DFT results

At the HSE06 with spin–orbit coupling level, holes in CaMg3O4 [Cmmm] shows a Seebeck coefficient at 600 K (doping 1e+18 per cm³) of 734 μV/K, a Seebeck coefficient at 600 K (doping 1e+19 per cm³) of 537 μV/K, a Seebeck coefficient at 600 K (doping 1e+20 per cm³) of 344 μV/K and a Seebeck coefficient at 600 K (doping 1e+21 per cm³) of 178 μV/K.
According to r2SCAN with spin–orbit coupling, conduction electrons in stannite Cu2ZnSiTe4 (remark: The undoped crystal's own electrons and holes change the coefficient by 10 μV/K or more up to 10¹⁸ per cm³ at 600 K and up to 10¹⁹ at 900 K, and the second set's often at heavier doping and lower temperature too. Those values hang on the gap, and on giving electrons and holes the same relaxation time. r2SCAN usually makes a gap too narrow. HSE06 gives these bands a gap of 0.84 eV) has a Seebeck coefficient at 600 K (doping 1e+18 per cm³) of -292 μV/K, a Seebeck coefficient at 600 K (doping 1e+19 per cm³) of -275 μV/K, a Seebeck coefficient at 600 K (doping 1e+20 per cm³) of -119 μV/K and a Seebeck coefficient at 600 K (doping 1e+21 per cm³) of -57 μV/K.
According to HSE06 with spin–orbit coupling, hole transport in rhombohedral InAlO2 [R-3m] has a Seebeck coefficient at 600 K (doping 1e+18 per cm³) of 242 μV/K, a Seebeck coefficient at 600 K (doping 1e+19 per cm³) of 235 μV/K and a Seebeck coefficient at 600 K (doping 1e+20 per cm³) of 64 μV/K.
According to HSE06 with spin–orbit coupling, hole transport in monoclinic Cs2KRh(CN)6 [P21/c] (remark: The holes are so heavy that they may hop rather than move in bands, which the calculation assumes) has a Seebeck coefficient at 600 K (doping 1e+18 per cm³) of 786 μV/K, a Seebeck coefficient at 600 K (doping 1e+19 per cm³) of 588 μV/K, a Seebeck coefficient at 600 K (doping 1e+20 per cm³) of 389 μV/K and a Seebeck coefficient at 600 K (doping 1e+21 per cm³) of 187 μV/K.
At the r2SCAN with spin–orbit coupling level, hole transport in hexagonal DyPdSb [P63mc] (remark: The undoped crystal's own electrons and holes change the coefficient by 10 μV/K or more up to 10²⁰ per cm³ at 300 K, up to 10²⁰ at 600 K and up to 10²⁰ at 900 K, and the second set's often at heavier doping and lower temperature too. Those values, of which some even have their sign reversed, hang on the overlap, and on giving electrons and holes the same relaxation time. In the DFT code and without spin-orbit coupling, HSE06 gives these bands no gap) shows a Seebeck coefficient at 600 K (doping 1e+18 per cm³) of -9 μV/K, a Seebeck coefficient at 600 K (doping 1e+19 per cm³) of -7 μV/K, a Seebeck coefficient at 600 K (doping 1e+20 per cm³) of 11 μV/K and a Seebeck coefficient at 600 K (doping 1e+21 per cm³) of 33 μV/K.
At the r2SCAN with spin–orbit coupling level, hole transport in beta-GaSe [P63/mmc] shows a Seebeck coefficient at 600 K (doping 1e+18 per cm³) of 527 μV/K, a Seebeck coefficient at 600 K (doping 1e+19 per cm³) of 330 μV/K and a Seebeck coefficient at 600 K (doping 1e+20 per cm³) of 151 μV/K.
At the HSE06 with spin–orbit coupling level, electrons in Cu2InGaTe4 [I-42m] shows a Seebeck coefficient at 600 K (doping 1e+18 per cm³) of -444 μV/K, a Seebeck coefficient at 600 K (doping 1e+19 per cm³) of -252 μV/K and a Seebeck coefficient at 600 K (doping 1e+20 per cm³) of -97 μV/K.
At the HSE06 with spin–orbit coupling level, electrons in Ca5Si3 [I4/mcm] shows a Seebeck coefficient at 600 K (doping 1e+18 per cm³) of -10 μV/K, a Seebeck coefficient at 600 K (doping 1e+19 per cm³) of -11 μV/K, a Seebeck coefficient at 600 K (doping 1e+20 per cm³) of -27 μV/K and a Seebeck coefficient at 600 K (doping 1e+21 per cm³) of -43 μV/K.
According to r2SCAN with spin–orbit coupling, electrons in BaSF [C2/m] has a Seebeck coefficient at 600 K (doping 1e+18 per cm³) of -750 μV/K, a Seebeck coefficient at 600 K (doping 1e+19 per cm³) of -552 μV/K, a Seebeck coefficient at 600 K (doping 1e+20 per cm³) of -355 μV/K and a Seebeck coefficient at 600 K (doping 1e+21 per cm³) of -166 μV/K.
At the HSE06 with spin–orbit coupling level, conduction electrons in triclinic ZnGaAlTe2Se2 [P1] shows a Seebeck coefficient at 600 K (doping 1e+18 per cm³) of -537 μV/K, a Seebeck coefficient at 600 K (doping 1e+19 per cm³) of -344 μV/K, a Seebeck coefficient at 600 K (doping 1e+20 per cm³) of -182 μV/K and a Seebeck coefficient at 600 K (doping 1e+21 per cm³) of -72 μV/K.
According to r2SCAN with spin–orbit coupling, electrons in Ca2Sb [I4/mmm] (remark: The undoped crystal's own electrons and holes change the coefficient by 10 μV/K or more up to 10¹⁹ per cm³ at 300 K, up to 10²⁰ at 600 K and up to 10²⁰ at 900 K, and the second set's often at heavier doping and lower temperature too. Those values hang on the gap, and on giving electrons and holes the same relaxation time. r2SCAN usually makes a gap too narrow. HSE06 gives these bands a gap of 0.43 eV) has a Seebeck coefficient at 600 K (doping 1e+18 per cm³) of -74 μV/K, a Seebeck coefficient at 600 K (doping 1e+19 per cm³) of -79 μV/K, a Seebeck coefficient at 600 K (doping 1e+20 per cm³) of -114 μV/K and a Seebeck coefficient at 600 K (doping 1e+21 per cm³) of -55 μV/K.
At the HSE06 with spin–orbit coupling level, electrons in K2(HCO3)F·H2O [P21/m] shows a Seebeck coefficient at 600 K (doping 1e+18 per cm³) of -518 μV/K, a Seebeck coefficient at 600 K (doping 1e+19 per cm³) of -322 μV/K and a Seebeck coefficient at 600 K (doping 1e+20 per cm³) of -143 μV/K.
According to r2SCAN with spin–orbit coupling, holes in AlAsO4 [I-4] (remark: The holes are so heavy that they may hop rather than move in bands, which the calculation assumes) has a Seebeck coefficient at 600 K (doping 1e+18 per cm³) of 931 μV/K, a Seebeck coefficient at 600 K (doping 1e+19 per cm³) of 732 μV/K, a Seebeck coefficient at 600 K (doping 1e+20 per cm³) of 534 μV/K and a Seebeck coefficient at 600 K (doping 1e+21 per cm³) of 335 μV/K.
According to r2SCAN with spin–orbit coupling, hole transport in tetragonal Cu2BeSnTe4 [I-4] (remark: The undoped crystal's own electrons and holes change the coefficient by 10 μV/K or more up to 10¹⁸ per cm³ at 300 K, up to 10¹⁹ at 600 K and up to 10²⁰ at 900 K, and the second set's often at heavier doping and lower temperature too. Those values, of which some even have their sign reversed, hang on the gap, and on giving electrons and holes the same relaxation time. r2SCAN usually makes a gap too narrow. HSE06 gives these bands a gap of 0.57 eV) has a Seebeck coefficient at 600 K (doping 1e+18 per cm³) of -39 μV/K, a Seebeck coefficient at 600 K (doping 1e+19 per cm³) of 79 μV/K, a Seebeck coefficient at 600 K (doping 1e+20 per cm³) of 164 μV/K and a Seebeck coefficient at 600 K (doping 1e+21 per cm³) of 68 μV/K.
At the HSE06 with spin–orbit coupling level, electrons in SrAlO(BO3) [Pccn] shows a Seebeck coefficient at 600 K (doping 1e+18 per cm³) of -496 μV/K, a Seebeck coefficient at 600 K (doping 1e+19 per cm³) of -301 μV/K and a Seebeck coefficient at 600 K (doping 1e+20 per cm³) of -126 μV/K.
At the HSE06 with spin–orbit coupling level, conduction electrons in cubic RhSbS [P213] shows a Seebeck coefficient at 600 K (doping 1e+18 per cm³) of -765 μV/K, a Seebeck coefficient at 600 K (doping 1e+19 per cm³) of -566 μV/K, a Seebeck coefficient at 600 K (doping 1e+20 per cm³) of -369 μV/K and a Seebeck coefficient at 600 K (doping 1e+21 per cm³) of -180 μV/K.